DFT results

[MACE-MPA-0 (machine-learned potential)] MgSnO2 (space group P-6m2): unit cell volume = 61.93 Å³, number of atoms in the cell = 4
[MACE-MPA-0 (machine-learned potential)] Ba₂ZrTiO₆ (space group Fm3̄m): unit cell volume (40 atoms) = 568.7 Å³, volume per atom = 14.22 Å³
[vdW-DF3-opt1] HfZr2 (space group P-6m2): cell volume (3 atoms) = 66.03 Å³
[DFT-r2SCAN] K₂Tl₄Cu₃Cl₁₀ (space group Pmm2): unit cell volume (Z = 1) = 487.5 Å³, volume per atom = 25.66 Å³
[DFT-r2SCAN] Ag₂Pd₃Se₆ (space group C2/m): unit cell volume (22 atoms) = 465.7 Å³
[r2SCAN+rVV10] Zn₂SbI (space group I4̄2d): cell volume = 486.2 Å³, number of atoms in the cell = 16
[DFT-r2SCAN] Ti4CoZn3 (space group P4/mmm): unit-cell volume (8 atoms) = 116.8 Å³
[HSEsol] Cd3HgZn2Te5Se (space group Cm): cell volume = 739.5 Å³, number of formula units Z = 2